NaAcSiSe$_4$ (No. 11) / r2SCAN+rVV10 / volume: 27.6 Å³ per atom
Ba$_2$Sr$_2$ZnAu (No. 115) / vdW-DF3-opt1 / volume: 38.8 Å³ per atom
Sr$_2$InGaN (No. 11) / r2SCAN+rVV10 / volume: 25.6 Å³ per atom
Ca$_3$Mg$_2$Ni$_{13}$ (No. 166) / r2SCAN meta-GGA / volume: 13.8 Å³ per atom
C$_8$H$_9$NO$_9$Zn (No. 2) / r2SCAN+rVV10 / volume: 9.2 Å³ per atom
Ga2Al3P2As3 (R3m) / GFN1-xTB (tight binding) / volume: 22.1 Å³ per atom
Tl$_3$InS$_2$ (No. 157) / r2SCAN+rVV10 / volume: 28.0 Å³ per atom
Ag2CdSnTeS2Se (Cm) / DFT (PBEsol) / volume: 26.6 Å³ per atom